{"formula": "monoclinic CH7CuN9", "sg": "C2/c, no. 15", "xc": "r2SCAN+rVV10 shifted to the HSE06 gap", "onset of direct absorption at 1 per μm [eV]": 3.30, "calculated onset above band gap [eV]": 0.10, "direct absorption at 589 nm [per μm]": 0.00, "efficiency of an ideal solar cell 0.5 μm thick by direct absorption [%]": 1.9}
{"formula": "tetragonal Pd2OF2", "sg": "I4_1/amd, no. 141", "xc": "r2SCAN shifted to the HSE06 gap", "onset of direct absorption at 1 per μm [eV]": 2.92, "calculated onset above band gap [eV]": 0.01, "onset of direct absorption at 10 per μm [eV]": 3.09, "direct absorption at 589 nm [per μm]": 0.00, "efficiency of an ideal solar cell 0.5 μm thick by direct absorption [%]": 5.5}
{"formula": "monoclinic ordered AlSeBr0.5Cl0.5", "sg": "Cm, no. 8", "xc": "r2SCAN+rVV10 shifted to the HSE06 gap", "onset of direct absorption at 1 per μm [eV]": 4.61, "calculated onset above band gap [eV]": 0.50, "onset of direct absorption at 10 per μm [eV]": 5.25, "direct absorption at 589 nm [per μm]": 0.00, "efficiency of an ideal solar cell 0.5 μm thick by direct absorption [%]": 0.0}
{"formula": "K4HCl3", "sg": "Cmmm", "xc": "r2SCAN+rVV10 shifted to the HSE06 gap", "onset of direct absorption at 1 per μm [eV]": 5.31, "calculated onset above band gap [eV]": 0.19, "onset of direct absorption at 10 per μm [eV]": 5.46, "direct absorption at 589 nm [per μm]": 0.00, "efficiency of an ideal solar cell 0.5 μm thick by direct absorption [%]": 0.0}
{"formula": "triclinic Bi6O5F8", "sg": "P1, no. 1", "xc": "r2SCAN shifted to the HSE06 gap", "onset of direct absorption at 1 per μm [eV]": 4.51, "calculated onset above band gap [eV]": 0.34, "onset of direct absorption at 10 per μm [eV]": 5.26, "direct absorption at 589 nm [per μm]": 0.00, "efficiency of an ideal solar cell 0.5 μm thick by direct absorption [%]": 0.0}
{"formula": "orthorhombic CsMgAuSe2", "sg": "Cmme, no. 67", "xc": "r2SCAN+rVV10 shifted to the HSE06 gap", "onset of direct absorption at 1 per μm [eV]": 3.20, "calculated onset above band gap [eV]": 0.24, "onset of direct absorption at 10 per μm [eV]": 3.87, "direct absorption at 589 nm [per μm]": 0.00, "efficiency of an ideal solar cell 0.5 μm thick by direct absorption [%]": 3.2}
{"formula": "triclinic C10H12Br2O2", "sg": "P-1, no. 2", "xc": "r2SCAN+rVV10 shifted to the HSE06 gap", "onset of direct absorption at 1 per μm [eV]": 3.27, "calculated onset above band gap [eV]": 0.01, "onset of direct absorption at 10 per μm [eV]": 3.38, "direct absorption at 589 nm [per μm]": 0.00, "efficiency of an ideal solar cell 0.5 μm thick by direct absorption [%]": 2.4}
{"formula": "tetragonal ordered Cs0.5K0.5NaSe", "sg": "P4mm, no. 99", "xc": "r2SCAN+rVV10 shifted to the HSE06 gap", "onset of direct absorption at 1 per μm [eV]": 3.03, "calculated onset above band gap [eV]": 0.12, "onset of direct absorption at 10 per μm [eV]": 4.01, "direct absorption at 589 nm [per μm]": 0.00, "efficiency of an ideal solar cell 0.5 μm thick by direct absorption [%]": 4.0}
{"formula": "SrZnVF6", "sg": "P312", "xc": "r2SCAN+U shifted to the HSE06 gap", "onset of direct absorption at 1 per μm [eV]": 6.24, "calculated onset above band gap [eV]": 3.35, "onset of direct absorption at 10 per μm [eV]": 8.73, "direct absorption at 589 nm [per μm]": 0.00, "efficiency of an ideal solar cell 0.5 μm thick by direct absorption [%]": 0.4}
{"formula": "trigonal NaTlTcF6", "sg": "P-31c, no. 163", "xc": "r2SCAN shifted to the HSE06 gap", "onset of direct absorption at 1 per μm [eV]": 4.32, "calculated onset above band gap [eV]": 0.02, "onset of direct absorption at 10 per μm [eV]": 5.78, "direct absorption at 589 nm [per μm]": 0.00, "efficiency of an ideal solar cell 0.5 μm thick by direct absorption [%]": 0.0}
{"formula": "C6H3ClF3NO", "sg": "P21/c", "xc": "r2SCAN+rVV10 shifted to the HSE06 gap", "onset of direct absorption at 1 per μm [eV]": 4.08, "calculated onset above band gap [eV]": 0.04, "onset of direct absorption at 10 per μm [eV]": 4.33, "direct absorption at 589 nm [per μm]": 0.00, "efficiency of an ideal solar cell 0.5 μm thick by direct absorption [%]": 0.0}
{"formula": "orthorhombic FeCm3O6", "sg": "Cmc2_1, no. 36", "xc": "r2SCAN+U shifted to the HSE06 gap", "onset of direct absorption at 1 per μm [eV]": 3.72, "calculated onset above band gap [eV]": 0.02, "onset of direct absorption at 10 per μm [eV]": 4.01, "direct absorption at 589 nm [per μm]": 0.00, "efficiency of an ideal solar cell 0.5 μm thick by direct absorption [%]": 0.5}
{"formula": "Pb2MgTeO6", "sg": "R-3", "xc": "r2SCAN shifted to the HSE06 gap", "onset of direct absorption at 1 per μm [eV]": 4.48, "calculated onset above band gap [eV]": 0.45, "onset of direct absorption at 10 per μm [eV]": 4.78, "direct absorption at 589 nm [per μm]": 0.00, "efficiency of an ideal solar cell 0.5 μm thick by direct absorption [%]": 0.0}
{"formula": "Fe2V3Sb(PO4)6", "sg": "P1", "xc": "r2SCAN+U shifted to the HSE06 gap", "onset of direct absorption at 1 per μm [eV]": 3.25, "calculated onset above band gap [eV]": 0.21, "onset of direct absorption at 10 per μm [eV]": 5.38, "direct absorption at 589 nm [per μm]": 0.00, "efficiency of an ideal solar cell 0.5 μm thick by direct absorption [%]": 1.6}
{"formula": "Fr2TlZrOF5", "sg": "I4mm", "xc": "r2SCAN shifted to the HSE06 gap", "onset of direct absorption at 1 per μm [eV]": 5.63, "calculated onset above band gap [eV]": 0.38, "onset of direct absorption at 10 per μm [eV]": 5.75, "direct absorption at 589 nm [per μm]": 0.00, "efficiency of an ideal solar cell 0.5 μm thick by direct absorption [%]": 0.0}
{"formula": "triclinic C14H12F2N4S2", "sg": "P-1, no. 2", "xc": "r2SCAN+rVV10 shifted to the HSE06 gap", "onset of direct absorption at 1 per μm [eV]": 3.84, "calculated onset above band gap [eV]": 0.03, "onset of direct absorption at 10 per μm [eV]": 3.93, "direct absorption at 589 nm [per μm]": 0.00, "efficiency of an ideal solar cell 0.5 μm thick by direct absorption [%]": 0.2}
{"formula": "Cs2SeBr2Cl4", "sg": "I4/mmm", "xc": "r2SCAN+rVV10 shifted to the HSE06 gap", "onset of direct absorption at 1 per μm [eV]": 3.12, "calculated onset above band gap [eV]": 0.40, "onset of direct absorption at 10 per μm [eV]": 3.19, "direct absorption at 589 nm [per μm]": 0.00, "efficiency of an ideal solar cell 0.5 μm thick by direct absorption [%]": 2.8}
{"formula": "PKU-5 (Al4B6O15)", "xc": "r2SCAN shifted to the HSE06 gap", "onset of direct absorption at 1 per μm [eV]": 8.22, "calculated onset above band gap [eV]": 0.46, "onset of direct absorption at 10 per μm [eV]": 9.04, "direct absorption at 589 nm [per μm]": 0.00, "efficiency of an ideal solar cell 0.5 μm thick by direct absorption [%]": 0.0}
{"formula": "monoclinic BaIn2F8", "sg": "C2/m, no. 12", "xc": "r2SCAN shifted to the HSE06 gap", "onset of direct absorption at 1 per μm [eV]": 6.30, "calculated onset above band gap [eV]": 0.17, "onset of direct absorption at 10 per μm [eV]": 7.24, "direct absorption at 589 nm [per μm]": 0.00, "efficiency of an ideal solar cell 0.5 μm thick by direct absorption [%]": 0.0}
{"formula": "triclinic CaHf7O15", "sg": "P-1, no. 2", "xc": "r2SCAN shifted to the HSE06 gap", "onset of direct absorption at 1 per μm [eV]": 5.88, "calculated onset above band gap [eV]": 0.18, "onset of direct absorption at 10 per μm [eV]": 6.46, "direct absorption at 589 nm [per μm]": 0.00, "efficiency of an ideal solar cell 0.5 μm thick by direct absorption [%]": 0.0}
{"formula": "triclinic CoTa2F12", "sg": "P-1, no. 2", "xc": "r2SCAN+U+rVV10 shifted to the HSE06 gap", "onset of direct absorption at 1 per μm [eV]": 5.69, "calculated onset above band gap [eV]": 0.61, "onset of direct absorption at 10 per μm [eV]": 7.04, "direct absorption at 589 nm [per μm]": 0.00, "efficiency of an ideal solar cell 0.5 μm thick by direct absorption [%]": 0.0}
{"formula": "rhombohedral Ba3Rh(BO3)3", "sg": "R-3, no. 148", "xc": "r2SCAN shifted to the HSE06 gap", "onset of direct absorption at 1 per μm [eV]": 4.02, "calculated onset above band gap [eV]": 0.21, "onset of direct absorption at 10 per μm [eV]": 4.17, "direct absorption at 589 nm [per μm]": 0.00, "efficiency of an ideal solar cell 0.5 μm thick by direct absorption [%]": 0.1}
{"formula": "monoclinic Ca3Cd2O5", "sg": "C2/m, no. 12", "xc": "r2SCAN shifted to the HSE06 gap", "onset of direct absorption at 1 per μm [eV]": 3.82, "calculated onset above band gap [eV]": 0.72, "onset of direct absorption at 10 per μm [eV]": 4.33, "direct absorption at 589 nm [per μm]": 0.00, "efficiency of an ideal solar cell 0.5 μm thick by direct absorption [%]": 0.2}
{"formula": "monoclinic CeYO2Se", "sg": "Cm, no. 8", "xc": "r2SCAN shifted to the HSE06 gap", "onset of direct absorption at 1 per μm [eV]": 3.34, "calculated onset above band gap [eV]": 0.30, "onset of direct absorption at 10 per μm [eV]": 5.46, "direct absorption at 589 nm [per μm]": 0.00, "efficiency of an ideal solar cell 0.5 μm thick by direct absorption [%]": 1.9}